Simulation summary

Crystal, Space group, Functional, Remark, Result
Ag8Ge7NbP24Si8, "Cm, monoclinic", r2SCAN, -, cell volume (Z = 2) 1942 Å³
potassium nickel trichloride, "Pm-3m, cubic", r2SCAN+U+rVV10, -, cell volume (Z = 1) 110.3 Å³
CsPbSiO3F, P-6m2, r2SCAN-L, -, cell volume (7 atoms) 141.0 Å³; volume per atom 20.15 Å³
hexagonal-diamond germanium, -, PET-OMAD-S (machine-learned potential), -, cell volume 91.08 Å³; number of atoms in the cell 4; volume per atom 22.77 Å³
GaMgNi2, "Fm-3m, cubic", MACE-MPA-0 (machine-learned potential), -, cell volume (Z = 4) 209.1 Å³
Si4TaTi2V, "Pmmm, orthorhombic", PBE, -, cell volume (8 atoms) 116.7 Å³; volume per atom 14.59 Å³
GaSiZn4, "Pmmm, orthorhombic", r2SCAN, -, cell volume (6 atoms) 90.10 Å³
wurtzite magnesium oxide, -, LDA, -, cell volume 46.87 Å³; number of atoms in the cell 4
MoNb2Ti, "P4/mmm, tetragonal", r2SCAN, -, cell volume 68.43 Å³; number of atoms in the cell 4
FeGe3Mn4, "P-6c2, hexagonal", r2SCAN, -, cell volume 221.8 Å³; number of atoms in the cell 16; volume per atom 13.86 Å³
GeSe2, R-3m, r2SCAN+D3(BJ), doubtful: it relaxed to a cell whose proportions differ from the given one's by over 8%, "cell volume (hexagonal axes, Z = 3) 210.1 Å³; volume per atom 23.34 Å³"
HfZrN2, P4/mmm, PET-OMat-S (machine-learned potential), -, cell volume 47.55 Å³; number of atoms in the cell 4
Cl6Cs2LiRu, "P-3m1, trigonal", r2SCAN+rVV10, -, cell volume 261.1 Å³; number of formula units Z 1
CuS2Sc, "I-42d, tetragonal", r2SCAN, -, cell volume (16 atoms) 333.9 Å³; volume per atom 20.87 Å³
Ca2Zn3, Immm, BLYP, -, cell volume (10 atoms) 234.4 Å³
delafossite silver cobalt oxide, "R-3m, rhombohedral", PET-MAD-S 1.6 (machine-learned potential), -, "cell volume (hexagonal axes, Z = 3) 123.9 Å³; volume per atom 10.33 Å³"
O7STe2, "Pmn21, orthorhombic", r2SCAN+D4, -, cell volume 287.8 Å³; number of atoms in the cell 20; volume per atom 14.39 Å³
Ni3Pd8Pt, "P1, triclinic", EAM (force field), -, cell volume 167.8 Å³; number of atoms in the cell 12
AlVO4, P-1, r2SCAN, -, cell volume 424.4 Å³; number of atoms in the cell 36
B5H2InO10, "C2, monoclinic", r2SCAN, -, cell volume (36 atoms) 286.6 Å³
GeTiV, "Ima2, orthorhombic", r2SCAN+D3(BJ), -, cell volume (Z = 4) 176.3 Å³
ordered Mg0.375Zn0.625O, "Pm, monoclinic", MACE-MPA-0+D3(BJ) (machine-learned potential), -, cell volume 200.7 Å³; number of atoms in the cell 16
RhCoAl2, Fm-3m, r2SCAN, -, cell volume 196.9 Å³; number of atoms in the cell 16
Al2CuLi, "Fm-3m, cubic", LDA, -, cell volume 208.5 Å³; number of atoms in the cell 16